Crystal	Space group	Method	Electron MFP at room temperature [nm]
RbIr4Si3	P4/mmm	phonons alone in PBEsol, at 300 K	17.9